DFT results

Within DFT (PBEsol), In4NPAs2 (P-4m2, No. 115) is found to have a bulk modulus of 70 GPa.
Within r2SCAN meta-GGA, InPd4Fe (C2/m, No. 12) is found to have a bulk modulus of 162 GPa.
Y6La5Ca (C2/m, No. 12) was studied in r2SCAN meta-GGA, where its bulk modulus equals 30 GPa.
Hf3CuN4 (Pm-3m, No. 221) was studied in PET-MAD-S 1.6 (machine-learned potential), where its bulk modulus equals 273 GPa.
Within r2SCAN meta-GGA, Al6Sb4O15 (P3, No. 143) is found to have a bulk modulus of 42 GPa.
Within r2SCAN+rVV10, LaRbSe2 (R-3m, No. 166) is found to have a bulk modulus of 36 GPa.
Mn3GeN (I4/mcm, No. 140) was studied in r2SCAN meta-GGA, where its bulk modulus equals 105 GPa.
Within r2SCAN meta-GGA, LiAl4O8H3 (Cm, No. 8) is found to have a bulk modulus of 137 GPa.
Within r2SCAN+U, GaNiCuF6 (P-31c, No. 163) is found to have a bulk modulus of 71 GPa.
Ag6IrF12 (R-3) was studied in r2SCAN meta-GGA, where its bulk modulus equals 55 GPa.
Within r2SCAN meta-GGA, ULi4O5 (I4/m, No. 87) is found to have a bulk modulus of 88 GPa.
Within r2SCAN+rVV10, FeTlTe2 (Fdd2, No. 43) is found to have a bulk modulus of 24 GPa.
Cu2CdSiSeSTe2 (P1) was studied in DFT (PBEsol), where its bulk modulus equals 65 GPa.
Within r2SCAN meta-GGA, MgCa12Sr3 (P4/mmm, No. 123) is found to have a bulk modulus of 17 GPa.
Ta24W7Mn (Fmmm) was studied in r2SCAN meta-GGA, where its bulk modulus equals 225 GPa.
Ga4PdRh3Sr2 (P-4m2, No. 115) was studied in r2SCAN meta-GGA, where its bulk modulus equals 103 GPa.
CsRbPa2Te6 (Fm-3m) was studied in r2SCAN meta-GGA, where its bulk modulus equals 42 GPa.
GaCo3Pr3 (Cmcm, No. 63) was studied in DFT (PBEsol), where its bulk modulus equals 81 GPa.
SnHf2SiO8 (Cmmm) was studied in PET-OMAD-S (machine-learned potential), where its bulk modulus equals 223 GPa.
Mg2Sc3TiS8 (R-3m) was studied in r2SCAN meta-GGA, where its bulk modulus equals 77 GPa.
ScAgSe2 (P2_12_12_1, No. 19) was studied in r2SCAN meta-GGA, where its bulk modulus equals 64 GPa.
alpha-PbO2-type MnF2 was studied in r2SCAN+U, where its bulk modulus equals 81 GPa. In the lab, MnF2 (rutile, P42/mnm) shows a bulk modulus of 89.1 GPa (293 K, isothermal, Hill average of single-crystal constants, pulse ultrasonic).
Zn9CuO10 (P1, No. 1) was studied in r2SCAN+U+rVV10, where its bulk modulus equals 152 GPa.
ScPS4 (P2_1/c, No. 14) was studied in r2SCAN+rVV10, where its bulk modulus equals 17 GPa.
CuTa5C4 (P6_3/mmc, No. 194) was studied in r2SCAN meta-GGA, where its bulk modulus equals 264 GPa.
Within r2SCAN+rVV10, Sn2O3 (R-3) is found to have a bulk modulus of 40 GPa.
AlSiAsSe (P3m1, No. 156) was studied in r2SCAN+rVV10, where its bulk modulus equals 33 GPa.
Within r2SCAN meta-GGA, Lu2O2S (P-3m1) is found to have a bulk modulus of 137 GPa.
beta-Mg2Si was studied in DFT-LDA, where its bulk modulus equals 59 GPa. In the lab, it shows a bulk modulus of 55 GPa (Voigt average from measured stiffnesses).
Within r2SCAN meta-GGA, AuCs2IF8 (Immm, No. 71) is found to have a bulk modulus of 22 GPa.
Within r2SCAN meta-GGA, AlAuY2O5 (P-6m2, No. 187) is found to have a bulk modulus of 154 GPa.
Ni4YAs2 (P4_2/mnm, No. 136) was studied in r2SCAN meta-GGA, where its bulk modulus equals 160 GPa.